Simulation summary

| Crystal | Space group | Functional | Result |
|---|---|---|---|
| Ta2Nb5W5 | C2/m | r2SCAN | ρλ along the worst axis 10.0 ×10⁻¹⁶ Ω m² |
| LaRhPdAs2 | P4/nmm | r2SCAN | ρλ along the worst axis 44.6 ×10⁻¹⁶ Ω m² |
| CaLa3In12 | P4/mmm | r2SCAN | ρλ along the worst axis 15.0 ×10⁻¹⁶ Ω m² |
| LaMgAuSi2 | I-4m2 | r2SCAN | ρλ along the worst axis 32.1 ×10⁻¹⁶ Ω m² |
| Y2MgCu3Ga4 | P-4m2 | r2SCAN | ρλ along the worst axis 17.0 ×10⁻¹⁶ Ω m² |
| Pd9AgSb2 | P4/mmm | r2SCAN | ρλ along the worst axis 23.5 ×10⁻¹⁶ Ω m² |
| Hf2V2GeSi | P4mm | r2SCAN | ρλ along the worst axis 29.7 ×10⁻¹⁶ Ω m² |
| Na2Ag3Zn | R-3m | r2SCAN | ρλ along the worst axis 20.2 ×10⁻¹⁶ Ω m² |
| La6ZnGe | I4/mmm | r2SCAN | ρλ along the worst axis 39.5 ×10⁻¹⁶ Ω m² |
| Sc2FeAl8 | P4/mmm | r2SCAN | ρλ along the worst axis 24.4 ×10⁻¹⁶ Ω m² |
| ZnAl | R-3m | r2SCAN | ρλ along the worst axis 7.64 ×10⁻¹⁶ Ω m² |
| BiFeIrO6 | P-31c | r²SCAN+U | ρλ along the worst axis 180 ×10⁻¹⁶ Ω m²; current spin polarization -100 % |
| TaNbPdPt | P4mm | r2SCAN | ρλ along the worst axis 17.9 ×10⁻¹⁶ Ω m² |
| tantalum disulfide (TaS2) | P63/mmc | r²SCAN+rVV10 | ρλ along the worst axis 240 ×10⁻¹⁶ Ω m²; current spin polarization 15 % |
| MgZn2Ga6 | C2/c | r2SCAN | ρλ along the worst axis 23.6 ×10⁻¹⁶ Ω m² |
| Ca3PtAu2 | Cmmm | r2SCAN | ρλ along the worst axis 12.3 ×10⁻¹⁶ Ω m² |
| Ca3Ni6RuB2 | R-3m | r2SCAN | ρλ along the worst axis 18.9 ×10⁻¹⁶ Ω m² |
| SmNiSi2 | Cmcm | r2SCAN | ρλ along the worst axis 21.3 ×10⁻¹⁶ Ω m² |
| La2RhAuC | P4/mmm | r2SCAN | ρλ along the worst axis 18.5 ×10⁻¹⁶ Ω m² |
| Co6NiRh | Amm2 | r2SCAN | ρλ along the worst axis 8.38 ×10⁻¹⁶ Ω m²; current spin polarization 54 % |
| Ce2S3F | Ibam | r2SCAN | ρλ along the worst axis 596 ×10⁻¹⁶ Ω m²; current spin polarization 100 % |
| TaPdAu2 | P21/m | r2SCAN | ρλ along the worst axis 28.7 ×10⁻¹⁶ Ω m² |
| Pd2GaAl2 | P-3m1 | r2SCAN | ρλ along the worst axis 22.0 ×10⁻¹⁶ Ω m² |
| NiPdNbTe3 | P21/m | r²SCAN+rVV10 | ρλ along the worst axis 155 ×10⁻¹⁶ Ω m² |
| Ba2AgAu3Bi4 | P-4m2 | r²SCAN+rVV10 | ρλ along the worst axis 66.6 ×10⁻¹⁶ Ω m² |
| YZnAl4 | Cmcm | r2SCAN | ρλ along the worst axis 20.1 ×10⁻¹⁶ Ω m² |
| La2NiIr3Ge4 | P-4m2 | r2SCAN | ρλ along the worst axis 57.3 ×10⁻¹⁶ Ω m² |
| TiVZn | P21/m | r2SCAN | ρλ along the worst axis 60.3 ×10⁻¹⁶ Ω m² |
| Ca2Ni3PtGe4 | P-4m2 | r2SCAN | ρλ along the worst axis 47.4 ×10⁻¹⁶ Ω m²; current spin polarization 14 % |
| Pd14InSb | P4/mmm | r2SCAN | ρλ along the worst axis 11.6 ×10⁻¹⁶ Ω m² |
| ZrTi2NiIr2Al3 | Amm2 | r2SCAN | ρλ along the worst axis 212 ×10⁻¹⁶ Ω m² |
| Mg2Rh5SnSi2 | P4/mbm | r2SCAN | ρλ along the worst axis 53.5 ×10⁻¹⁶ Ω m² |